Q: What does r²SCAN give for MgAg2SnS4 (P-42m)?
A: The lowest optical phonon at the zone centre (negative if imaginary) is 30.19 cm⁻¹.

Task: estimate the HISS+SOC result for Ba2IrZnN (P4/mmm).
Answer: lowest optical phonon at the zone centre (negative if imaginary) 32.68 cm⁻¹

Q: What does PBEsol give for Tl3In2Cl2Br3 (Cm) (-2.4% biaxial strain in the (001) plane)?
A: The lowest optical phonon at the zone centre (negative if imaginary) is 26.54 cm⁻¹.

Task: estimate the HISS result for B2 RuSi (shear strain of +3.38% between the [110] and [001] directions).
Answer: lowest optical phonon at the zone centre (negative if imaginary) 190.5 cm⁻¹

Task: estimate the PET-OMat-S+D3(BJ) (machine-learned potential) result for stannite CdCu<sub>2</sub>GeSe<sub>4</sub> (#121) (+1.6% axial strain along [100] at fixed cross-section).
Answer: lowest optical phonon at the zone centre (negative if imaginary) 38.06 cm⁻¹

Task: estimate the PBEsol result for ordered HgS<sub>0.4</sub>Se<sub>0.6</sub> (#44).
Answer: lowest optical phonon at the zone centre (negative if imaginary) 19.08 cm⁻¹, mean lattice thermal conductivity at 300 K 0.883 W/(m K) and mean lattice thermal conductivity at 300 K with a single isotope of each element 0.885 W/(m K)

Q: What does HISS give for C<sub>6</sub>Si<sub>5</sub>Ti (#156)?
A: The lowest optical phonon at the zone centre (negative if imaginary) is 87.56 cm⁻¹.

Task: estimate the PBEsol result for Fe5Ir (Cmmm).
Answer: lowest optical phonon at the zone centre (negative if imaginary) 144.3 cm⁻¹

Task: estimate the PET-OMAD-S+D3(BJ) (machine-learned potential) result for Cl<sub>6</sub>HfKRb (#82).
Answer: lowest optical phonon at the zone centre (negative if imaginary) 30.21 cm⁻¹

Q: What does HSE06 give for C<sub>2</sub>V (#191) (lattice fixed to that of VB<sub>2</sub>) (remark: doubtful)?
A: The lowest optical phonon at the zone centre (negative if imaginary) is -576.6 cm⁻¹.

Task: estimate the MACE-MPA-0 (machine-learned potential) result for AlAs<sub>3</sub>N<sub>3</sub>P (#156).
Answer: lowest optical phonon at the zone centre (negative if imaginary) -221.7 cm⁻¹

Task: estimate the PBEsol result for In<sub>2</sub>S<sub>2</sub>Se (#44).
Answer: lowest optical phonon at the zone centre (negative if imaginary) 10.73 cm⁻¹

Task: estimate the r²SCAN result for 9R-BaO<sub>3</sub>Ru.
Answer: lowest optical phonon at the zone centre (negative if imaginary) 70.22 cm⁻¹

Task: estimate the HSE06 result for BCdPt<sub>2</sub> (#164).
Answer: lowest optical phonon at the zone centre (negative if imaginary) 66.54 cm⁻¹

Q: What does r²SCAN give for In3GaAlN5 (R3m)?
A: The lowest optical phonon at the zone centre (negative if imaginary) is 57.09 cm⁻¹, the mean lattice thermal conductivity at 300 K is 48.82 W/(m K), the lattice thermal conductivity across the c axis at 300 K is 59.17 W/(m K) and the mean lattice thermal conductivity at 300 K with a single isotope of each element is 49.93 W/(m K).

Q: What does PBEsol give for ZnIn2SnN4 (I-4)?
A: The lowest optical phonon at the zone centre (negative if imaginary) is 124.1 cm⁻¹.

Task: estimate the r²SCAN result for ordered In<sub>0.8</sub>Al<sub>0.2</sub>Sb (#119).
Answer: lowest optical phonon at the zone centre (negative if imaginary) 36.65 cm⁻¹

Q: What does PBEsol+D4 give for C<sub>3</sub>Ca<sub>3</sub>Se (#65) (under uniaxial strain of +0.5% in the [010] direction)?
A: The lowest optical phonon at the zone centre (negative if imaginary) is 45.91 cm⁻¹.

Task: estimate the PET-OMAD-S (machine-learned potential) result for K4CdBi2 (R-3m).
Answer: lowest optical phonon at the zone centre (negative if imaginary) 20.19 cm⁻¹

Task: estimate the LDA result for NTi<sub>2</sub>Zn MAX phase ((0001) plane strained biaxially by +2%).
Answer: lowest optical phonon at the zone centre (negative if imaginary) 90.65 cm⁻¹

Task: estimate the PBEsol result for Ti5MoN6 (P-3m1).
Answer: lowest optical phonon at the zone centre (negative if imaginary) 110.3 cm⁻¹

Task: estimate the r²SCAN result for Ca<sub>2</sub>S<sub>3</sub>Sn (#164).
Answer: lowest optical phonon at the zone centre (negative if imaginary) 45.88 cm⁻¹

Task: estimate the SevenNet-0 (machine-learned potential) result for Ca<sub>2</sub>IO<sub>5</sub> (#5).
Answer: lowest optical phonon at the zone centre (negative if imaginary) 126.3 cm⁻¹

Q: What does HSE06 give for Bi<sub>2</sub>S<sub>3</sub> (#167) (under uniaxial strain of +0.8% in the [0001] direction)?
A: The lowest optical phonon at the zone centre (negative if imaginary) is 26.84 cm⁻¹.

Task: estimate the r²SCAN result for BGaIn<sub>2</sub>P<sub>4</sub> (#25).
Answer: lowest optical phonon at the zone centre (negative if imaginary) 70.37 cm⁻¹, mean lattice thermal conductivity at 300 K 16.73 W/(m K) and mean lattice thermal conductivity at 300 K with a single isotope of each element 16.94 W/(m K)

Task: estimate the vdW-DF2 result for zircon-type O<sub>4</sub>ScV (#141).
Answer: lowest optical phonon at the zone centre (negative if imaginary) 101.7 cm⁻¹

Q: What does SevenNet-0 (machine-learned potential) give for NbRh<sub>2</sub> (#63) (lattice fixed to that of WRh<sub>2</sub>)?
A: The lowest optical phonon at the zone centre (negative if imaginary) is 77.71 cm⁻¹.

Task: estimate the PET-OMat-S (machine-learned potential) result for Y3GaAlN5 (I4mm).
Answer: lowest optical phonon at the zone centre (negative if imaginary) -278.8 cm⁻¹

Q: What does PET-OMat-S+D3(BJ) (machine-learned potential) give for O<sub>3</sub>PtSr (#63)?
A: The lowest optical phonon at the zone centre (negative if imaginary) is 104.0 cm⁻¹, the mean lattice thermal conductivity at 300 K is 24.59 W/(m K) and the mean lattice thermal conductivity at 300 K with a single isotope of each element is 24.92 W/(m K).

Task: estimate the PBEsol result for FLuSe (#129).
Answer: lowest optical phonon at the zone centre (negative if imaginary) 76.15 cm⁻¹, mean lattice thermal conductivity at 300 K 3.290 W/(m K), lattice thermal conductivity across the c axis at 300 K 3.826 W/(m K), lattice thermal conductivity along the c axis at 300 K 2.218 W/(m K) and mean lattice thermal conductivity at 300 K with a single isotope of each element 3.323 W/(m K)

Task: estimate the PET-MAD-S 1.6+D3(BJ) (machine-learned potential) result for MgO<sub>6</sub>TeZr (#149) ((11-20) plane strained biaxially by +3%).
Answer: lowest optical phonon at the zone centre (negative if imaginary) 70.94 cm⁻¹

Q: What does rVV10 give for ordered TiS<sub>0.5</sub>Se<sub>0.5</sub>Te (#156)?
A: The lowest optical phonon at the zone centre (negative if imaginary) is 22.45 cm⁻¹.